rhombohedral Co6 La1 Y1 [R3m] | r2SCAN | electronic DOS at the Fermi energy: 0.82 per eV per atom
monoclinic ZrO2 [P21/c], Ca on Zr's site next to La on Zr's site | PBE0 (remark: the host may rearrange around Ca_Zr–La_Zr(-1); the host may rearrange around Ca_Zr(0)) | binding energy of the complex (Ca(Zr)⁰ + La(Zr)⁻ ⇌ (Ca(Zr)–La(Zr))⁻, > 0 is attractive): 0.73 eV
monoclinic Am1 Be1 F6 K1 [P2_1/m] | r2SCAN | mean atomic volume: 14.1 Å³ per atom
willemite-type zinc germanate, (10-11) face, outermost layer O (out of ZnO), subsurface Zn, Zn, O, Ge, 2 O and O, from the bulk band edges | r2SCAN | surface ionization potential: 7.84 eV
BaAu2Te2 [I41/amd], holes | r²SCAN+SOC | peak thermoelectric power factor per relaxation time at 300 K: 7.0 ×10¹⁰ W/(m K² s) | peak thermoelectric power factor per relaxation time at 600 K: 20 ×10¹⁰ W/(m K² s) | peak thermoelectric power factor per relaxation time at 900 K: 32 ×10¹⁰ W/(m K² s)
monoclinic Ba2 Co1 I6 [C2/m] | PBEsol | computed E_g: 0.00 eV
monoclinic Hg1 I1 Sb1 Se2 [C2/m] | r2SCAN | computed E_g: 1.21 eV
orthorhombic Cu1 Nb1 Ni1 [Pma2], 2/2 superlattice | PBEsol | density of states N(E) averaged over approximately E_F ± 0.4 eV: 1.310 states/eV per atom
alpha-quartz silica [P3_221], v(Si)–H(i) pair | HSE06 | transition level ε(0/+) measured from the VBM: 2.35 eV | transition level ε(0/+) measured down from the CBM: 5.44 eV
rhombohedral neptunyl fluoride (NpO2F2) [R-3m] | r²SCAN+rVV10 and HSE06 | centre of the most intense infrared absorption band: 994 1/cm | intensity of the strongest IR band: 676 km/mol | infrared intensity sum: 1589 km/mol | ω_LO,max: 1071 1/cm
tetragonal Ag2 Al1 Ba1 Mg1 [I-4m2] | MACE-MPA-0 (machine-learned potential) | formation energy per atom: -0.22 eV atom⁻¹
trigonal Ga1 Sb6 Zr10 [P-31m] | r2SCAN | electronic DOS at the Fermi energy: 0.49 per eV per atom